| Crystal | Symmetry | Method | Result |
|---|---|---|---|
| Au₃Ag₅S₄ | #1 | r2SCAN | elastic constant C45 -5.4 GPa; elastic constant C46 -9.8 GPa; elastic constant C56 5.4 GPa |
| Au₂CuZr | #59 | r2SCAN | elastic constant C44 48.9 GPa; elastic constant C55 31.3 GPa; elastic constant C66 39.3 GPa |
| CuMg₄Y | #65 | r2SCAN | elastic constant C44 50.6 GPa; elastic constant C55 50.0 GPa; elastic constant C66 31.3 GPa |
| europium(II) thiocyanate (Eu(SCN)₂) | #15 | r2SCAN | elastic constant C44 20.9 GPa; elastic constant C55 14.8 GPa; elastic constant C66 27.2 GPa; elastic constant C15 -8.1 GPa; elastic constant C25 -7.3 GPa; elastic constant C35 -6.5 GPa |
| SrPd2Ga2 | P4/nmm | r2SCAN | elastic constant C11 125 GPa; elastic constant C12 55.4 GPa; elastic constant C13 79.8 GPa; elastic constant C33 107 GPa; elastic constant C44 30.9 GPa; elastic constant C66 9.3 GPa |
| V₂TaC | #63 | r2SCAN | elastic constant C44 184 GPa; elastic constant C55 189 GPa; elastic constant C66 166 GPa |
| fergusonite neodymium niobate | - | r2SCAN | elastic constant C46 6.5 GPa |
| Nb₃Cl₇ | #64 | r2SCAN | elastic constant C11 68.6 GPa; elastic constant C12 8.9 GPa; elastic constant C13 19.7 GPa; elastic constant C22 23.9 GPa; elastic constant C23 8.3 GPa; elastic constant C33 41.3 GPa |
| ZrHfSi₂ | #38 | r2SCAN | elastic constant C11 268 GPa; elastic constant C12 127 GPa; elastic constant C13 72.0 GPa; elastic constant C22 242 GPa; elastic constant C23 71.6 GPa; elastic constant C33 351 GPa |
| AlIr₂HfLa | #119 | r2SCAN | elastic constant C11 162 GPa; elastic constant C12 126 GPa; elastic constant C13 118 GPa; elastic constant C33 193 GPa; elastic constant C44 6.6 GPa; elastic constant C66 44.1 GPa |
| C₅H₆LiN₃O₃ | #14 | r²SCAN+rVV10 | elastic constant C44 10.0 GPa; elastic constant C55 22.9 GPa; elastic constant C66 5.9 GPa; elastic constant C15 20.0 GPa; elastic constant C25 -1.4 GPa; elastic constant C35 3.9 GPa |
| MoScSr₂O₆ | #14 | r²SCAN+U | elastic constant C11 256 GPa; elastic constant C12 115 GPa; elastic constant C13 121 GPa; elastic constant C22 254 GPa; elastic constant C23 96.0 GPa; elastic constant C33 272 GPa |
| Gd11Y5O24 | C2 | r²SCAN and HSE06 | elastic constant C11 229 GPa; elastic constant C12 110 GPa; elastic constant C13 92.1 GPa; elastic constant C22 210 GPa; elastic constant C23 110 GPa; elastic constant C33 229 GPa |
| BaTe3 | P-421m | r²SCAN+rVV10 | elastic constant C11 47.5 GPa; elastic constant C12 28.1 GPa; elastic constant C13 16.3 GPa; elastic constant C33 48.5 GPa; elastic constant C44 24.5 GPa; elastic constant C66 31.1 GPa |
| Co₂Ti₃NbP₆O₂₄ | #146 | r²SCAN+U | elastic constant C15 0.4 GPa |
| ZrTi2Al3 | Cmmm | r2SCAN | elastic constant C44 113 GPa; elastic constant C55 112 GPa; elastic constant C66 62.8 GPa |
| Au₆MnMg | #12 | r2SCAN | elastic constant C11 179 GPa; elastic constant C12 119 GPa; elastic constant C13 106 GPa; elastic constant C22 157 GPa; elastic constant C23 117 GPa; elastic constant C33 173 GPa |
| AgBa₂O₃ | #71 | r2SCAN | elastic constant C44 49.4 GPa; elastic constant C55 26.6 GPa; elastic constant C66 31.0 GPa |
| AgBi₆O₂₀P₄ | #2 | r2SCAN | elastic constant C44 54.1 GPa; elastic constant C55 37.8 GPa; elastic constant C66 28.2 GPa; elastic constant C14 4.7 GPa; elastic constant C15 -13.7 GPa; elastic constant C16 -8.6 GPa |
| Ba6IrPt2Au | R3 | r2SCAN | elastic constant C15 -1.4 GPa |
| RuZr₂ | #63 | r2SCAN | elastic constant C44 77.5 GPa; elastic constant C55 43.0 GPa; elastic constant C66 67.9 GPa |
| RuPdAg₂F₈ | #2 | r2SCAN | elastic constant C11 39.9 GPa; elastic constant C12 33.9 GPa; elastic constant C13 29.1 GPa; elastic constant C22 51.9 GPa; elastic constant C23 36.5 GPa; elastic constant C33 89.3 GPa |
| NbTaCu₆S₈ | #115 | r2SCAN | elastic constant C11 76.9 GPa; elastic constant C12 36.6 GPa; elastic constant C13 14.7 GPa; elastic constant C33 98.8 GPa; elastic constant C44 20.2 GPa; elastic constant C66 42.1 GPa |
| Zn12Sn | I4/mmm | r2SCAN | elastic constant C11 141 GPa; elastic constant C12 47.0 GPa; elastic constant C13 60.6 GPa; elastic constant C33 105 GPa; elastic constant C44 29.2 GPa; elastic constant C66 32.1 GPa |
| PdCo₃Sb₈ | #10 | r2SCAN | elastic constant C44 48.0 GPa; elastic constant C55 94.8 GPa; elastic constant C66 82.7 GPa; elastic constant C15 -5.0 GPa; elastic constant C25 -5.2 GPa; elastic constant C35 4.6 GPa |
| Zn₂AgMg₈ | #12 | r2SCAN | elastic constant C46 0.7 GPa |
| In₆IrSr | #51 | r2SCAN | elastic constant C44 27.0 GPa; elastic constant C55 28.9 GPa; elastic constant C66 37.6 GPa |
| C30H26Cu3N4O10 | P-1 | r²SCAN+rVV10 | elastic constant C45 -2.7 GPa; elastic constant C46 -0.1 GPa; elastic constant C56 2.0 GPa |
| Al₃Zn₃Zr₂ | #47 | r2SCAN | elastic constant C44 91.3 GPa; elastic constant C55 88.6 GPa; elastic constant C66 87.1 GPa |
| Ca3GaO | Pm-3m | r2SCAN | elastic constant C11 101 GPa; elastic constant C12 33.9 GPa; elastic constant C44 49.4 GPa |
| Y₁₀Si₁₇ | #44 | r2SCAN | elastic constant C44 70.3 GPa; elastic constant C55 78.9 GPa; elastic constant C66 78.0 GPa |
| C₂₄H₁₈CuN₂O₈ | #2 | r²SCAN+rVV10 | elastic constant C44 5.9 GPa; elastic constant C55 4.6 GPa; elastic constant C66 4.1 GPa; elastic constant C14 0.5 GPa; elastic constant C15 0.1 GPa; elastic constant C16 -0.4 GPa |